Calculated properties

When hexagonal La2OSeF2 [P63/m, hexagonal] is calculated with r2SCAN, the Se 4p orbital occupancy per atom is 4.7, the Se 4p-band center vs. VBM (occupied states) is -0.90 eV, the F 2p orbital occupancy per atom is 5.5 and the F 2p-band center vs. VBM (occupied states) is -5.06 eV.
When trigonal IrRu2O6 [P-3m1, trigonal] (biaxially strained by +1.6% in the (0001) plane, cell otherwise fixed) is calculated with HSE06, the calculated band gap is 0.00 eV.
When the 99Ru Mössbauer resonance in orthorhombic RuScY2 [Pnma, orthorhombic] is calculated with r2SCAN, the ruthenium isomer shift referenced to metallic ruthenium is 0.31 mm/s, the electric quadrupole interaction parameter eQV_zz for ruthenium is 0.41 mm/s, the electric field gradient Vzz at Ru is 5.31 ×10²¹ V/m² and the (Vxx − Vyy)/Vzz at the Ru site is 0.88.
When trigonal Zn6PtBa2 [P-3m1, trigonal] is calculated with r2SCAN, the imaginary part of the dielectric constant due to interband transitions at 3 eV is 7.0 and the imaginary part of the dielectric constant due to interband transitions at 5 eV is 4.0.
When melt-quenched amorphous In25.6Sn12O62.4 is calculated with r²SCAN+rVV10 (remark: a learned potential made the glass), the density is 6.75 g/cm3.
When TlBiTeSe [R3m] (temperature: 300) is calculated with Boltzmann equation in PET-MAD, on a structure that the potential relaxed and DFT didn't, the relative coherence contribution to the lattice thermal conductivity at 300 K (BTE, machine-learned potential) is 14.63 %, the four-phonon scattering fraction for heat-carrying phonons at 300 K (BTE, MLIP) is 12.3 %, the MLIP-BTE mean free path Λ50 at 50% thermal conductivity accumulation at 300 K is 10.0 nm, the BTE-calculated a-axis lattice thermal conductivity κL at T = 300 K using a machine learning potential (MLP) is 1.00 W/(m K), the lattice thermal conductivity κb at 300 K from BTE calculations with an ML potential is 1.00 W/(m K) and the lattice contribution to the c-axis thermal conductivity at 300 K from Boltzmann transport theory with a machine learning potential (MLP) is 0.72 W/(m K).
When Sr24VW7O48 [P-1] is calculated with r²SCANh, the density is 6.19 g/cm3 and the decomposition energy (negative if stable) is 27 meV per atom.
We ran r2SCAN on cubic NbTa2Ti [F-43m, cubic] and found that its total magnetic moment per atom is 0.31 μB/atom.
We ran HSE06 on Cu2ScAlO4 [P-3m1] and found that its calculated smallest direct gap is 3.64 eV and its calculated Eg^SOC is 3.38 eV.
When rhombohedral H6VO3F3 [R3m, rhombohedral] is calculated with HSE06, the largest single-site spin moment (m_max) is 1.538 μB.
We ran r2SCAN on the (100) surface of Sc3InS6 [C2/c] and found that its γ_surf is 0.53 J/m^2.
When a H-for-O substitution in melt-quenched amorphous Al2MgO4 (mean of the individual site values, EF at the valence band top, Δμ = 0 relative to the H2 and O2 molecules) is calculated with r2SCAN (remark: the same calculation in HSE06 failed its lab check; a learned potential made the glass), the formation energy in charge state +1 is 2.83 eV, the formation energy in charge state 0 is 6.86 eV and the formation energy in charge state -1 is 10.29 eV.